crystal & space group & system & method & remark & result \\
\hline
LaIClF & R3m & - & r2SCAN+rVV10 & - & distance to the next valence band 0.00 eV \\
InAlAsSb & Pmm2 & -1.2% biaxial strain in the (100) plane & GLLB-SC & - & calculated smallest direct gap 0.929 eV \\
Y5P4O & I4 & - & r2SCAN meta-GGA & - & states at the Fermi level per eV per atom of its element (Y 4d) 0.30; states at the Fermi level per eV per atom of its element (P 3p) 0.062; states at the Fermi level per eV per atom of its element (O 2p) 0.035 \\
YCoGe & P4/nmm & - & r2SCAN meta-GGA & - & formation energy -0.65 eV/atom \\
PtTe5 & P2/m & +2.25% shear strain between [010] and [100] & HSEsol & - & density of states within about 0.2 eV of the Fermi level 0.132 states/eV per atom; energy relative to the unstrained cell 1.703 meV/atom; shear stress 0.912 GPa \\
Ge5Te4S & Imm2 & missing S atom (v_S), in the growth that favours it most & r2SCAN+rVV10 with HSE06 band edges & further charges may be stable & formation energy with Fermi level at valence band top (charge 0) 0.50 eV; formation energy with Fermi level at valence band top (charge -1) 0.50 eV; formation energy with Fermi level at valence band top (charge -2) 0.50 eV \\
MnNi6Sn & P-6m2 & - & r2SCAN meta-GGA & - & interband ε2 (3 eV) 12; interband ε2 (5 eV) 8.7 \\
C20H14ClNO3 & P-1 & - & r2SCAN+rVV10 shifted to the HSE06 gap & - & refractive index at long wavelengths 1.88; electronic permittivity 3.55; refractive index at 589 nm 1.98; birefringence at long wavelengths 0.449; birefringence at 589 nm 0.562; Abbe number 11 \\
filled skutterudite LaOs4Sb12 & - & - & r2SCAN meta-GGA & - & mean Bader basin volume (La) 23.6 Å³; mean Bader basin volume (Os) 21.7 Å³; mean Bader basin volume (Sb) 25.0 Å³ \\
Ba5Pd6 & Cmmm & - & r2SCAN meta-GGA & - & reflectance (450 nm) 40 %; reflectance (550 nm) 41 %; reflectance (633 nm) 42 %; reflectance (650 nm) 42 % \\
c-Si & - & complex formed by a substitutional In dopant and a substitutional In dopant (In_Si–In_Si) & HSE06 hybrid DFT & shallow levels aren't counted & highest stable charge 0 e; lowest stable charge -1 e \\
wurtzite AlN & P63mc & Sc on Al's site next to Ti on Al's site & PBE0 & - & binding energy (positive if they attract) (Sc_Al(0) + Ti_Al(+1) → Sc_Al–Ti_Al(+1)) 0.07 eV; binding energy (positive if they attract) (Sc_Al(0) + Ti_Al(0) → Sc_Al–Ti_Al(0)) 0.09 eV; binding energy (positive if they attract) (Sc_Al(0) + Ti_Al(-1) → Sc_Al–Ti_Al(-1)) 0.24 eV \\
ScCu3In2O6 & P-3m1 & - & r2SCAN meta-GGA & - & formation energy -1.75 eV/atom \\
CoAlSi & P21/m & - & r2SCAN meta-GGA & - & nearest neighbours (Co–Si) 2.25 Å; nearest neighbours (Co–Al) 2.41 Å \\
NaY(PO4)F & C2/m & N-for-O substitution (N_O), site 8j at 0.19 0.32 0.65, in the growth that favours it most & r2SCAN with HSE06 band edges & - & formation energy with Fermi level at valence band top (charge 0) 2.17 eV; formation energy with Fermi level at valence band top (charge -1) 5.10 eV \\
Cu3VO6 & Cmc21 & at 300 K & r2SCAN meta-GGA & - & frequency below which heat is carried (50%) 89 cm-1 \\